Simulation summary

r²SCAN+rVV10 with HSE06 band edges predicts that V_N in C2H10N2O6P2Zn2 in P21/c, #14 (in equilibrium with the competing phases the host would decompose into) has a defect formation energy at mid-gap of 2.07 eV.
r²SCAN with HSE06 band edges predicts that a samarium atom occupying an indium lattice site in RbIn5S8 in #12 (Wyckoff 4i, x = 0.21, y = 0, z = 0.84, growth conditions giving the defect its lowest formation energy) (remark: further charges may be stable) has a defect formation energy at mid-gap of 0.49 eV.
r²SCAN with HSE06 band edges gives V_Y in YAl7N8 in Cm, #8 (in the growth regime where the defect forms most readily) a defect formation energy at mid-gap of 4.50 eV.
r²SCAN with HSE06 band edges gives Tb_Cd in Cu4CdZnSn2S8 in P-42m, #111 (in the growth regime where the defect forms most readily) a defect formation energy at mid-gap of 1.14 eV.